{"compound": "NaMgAsO4", "space_group": "I-4", "method": "DFT-PBEsol", "lowest zone-center optical phonon frequency (negative if imaginary) [cm-1]": 143.3, "ε∞ (isotropic average)": 2.482, "average lattice thermal conductivity at 300 K [W/m-K]": 3.748, "in-plane (⊥ c) lattice thermal conductivity at 300 K [W/m-K]": 4.122, "κph ∥ c at 300 K [W/m-K]": 3.000, "mean phonon thermal conductivity κph at 300 K, excluding phonon-isotope scattering [W/m-K]": 3.752}
{"compound": "BeCN2", "space_group": "I-42d", "system": "at 6 GPa", "method": "DFT-r2SCAN", "lowest zone-center optical phonon frequency (negative if imaginary) [cm-1]": 132.4, "average lattice thermal conductivity at 300 K [W/m-K]": 28.94, "in-plane (⊥ c) lattice thermal conductivity at 300 K [W/m-K]": 22.44, "κph ∥ c at 300 K [W/m-K]": 41.94, "mean phonon thermal conductivity κph at 300 K, excluding phonon-isotope scattering [W/m-K]": 29.00}